Computed values

Calculations on kesterite Ag2ZnGeS4 with r2SCAN (remark: signs depend on the cell's orientation) yield an electro-optic tensor element r41 of -3.35 pm/V, an electro-optic tensor element r63 of -3.19 pm/V, an electro-optic tensor element r51 of 0.20 pm/V and an electro-optic tensor element r13 of -0.15 pm/V. Calculations on Na2GeO3 (Cmc2_1, orthorhombic) with r2SCAN (remark: signs depend on the cell's orientation) yield an electro-optic tensor element r33 of -1.01 pm/V, an electro-optic tensor element r13 of -0.37 pm/V, an electro-optic tensor element r23 of -0.18 pm/V, an electro-optic tensor element r51 of -0.13 pm/V and an electro-optic tensor element r42 of 0.09 pm/V.